Simulation summary

Within HSE06, Ca$_{4}$Cu$_{3}$Zn$_{2}$As$_{5}$ (space group P6$_{3}$/mmc, No. 194) is found to have a calculated band gap of 0.6 eV. Rb$_{3}$NaBe$_{2}$F$_{8}$ (space group P$\bar{3}$m1, No. 164) was studied in GW (G0W0 from r2SCAN), where its calculated band gap equals 11.8 eV. C$_{7}$H$_{10}$CuN$_{2}$O$_{6}$ (space group P$\bar{1}$, No. 2) was studied in HSE06, where its calculated band gap equals 2.9 eV. Al$_{3}$Au$_{4}$Sn (space group Im$\bar{3}$m, No. 229) was studied in OFR2, where its calculated band gap equals 0.0 eV. A (100) film of Nb8V2Mo (about 8 Å thick (on the ordered crystal's own axes), with W for the outermost V) was studied in mBEEF, where its calculated band gap equals 0.0 eV. Sr2FeGeN (space group P21/m) was studied in HSE06, where its calculated band gap equals 0.0 eV. Within HSE06, SrSnO$_{3}$ (strontium stannate) (space group Imma, No. 74) ([001], [100] shear strain component = +6.75%) is found to have a calculated band gap of 3.5 eV. In the lab, unstrained SrSnO3 (Pnma) shows a band gap of 4.0 eV (approximate value). NbIrSi (space group F$\bar{4}$3m, No. 216) (in the NbCoSi lattice) was studied in r²SCAN, where its calculated band gap equals 0.3 eV. Within r2SCAN+rVV10, SrNdAgSe$_{2}$S (space group Cmcm, No. 63) (remark: 4f levels left out) is found to have a calculated band gap of 1.6 eV. CsCuSe$_{2}$ (space group Cmcm, No. 63) was studied in HSE06, where its calculated band gap equals 1.2 eV. MgBr$_{2}$·9H$_{2}$O (space group C2/c, No. 15) was studied in HSE06, where its calculated band gap equals 5.8 eV. Within HSE06, Cu9Be4AuSi4B2S20 (space group P1) is found to have a calculated band gap of 2.9 eV. Within r²SCAN, Ba$_{2}$AmTeO$_{6}$ (space group R$\bar{3}$, No. 148) is found to have a calculated band gap of 0.0 eV. ScCo$_{2}$Sn (space group Fm$\bar{3}$m, No. 225) (under 15 GPa pressure) was studied in OFR2, where its calculated band gap equals 0.0 eV. Within HSE06, wadeite (K$_{2}$ZrSi$_{3}$O$_{9}$) is found to have a calculated band gap of 6.6 eV. Ta$_{2}$CuGa$_{3}$ (space group P6$_{3}$/mmc, No. 194) was studied in r²SCAN, where its calculated band gap equals 0.0 eV.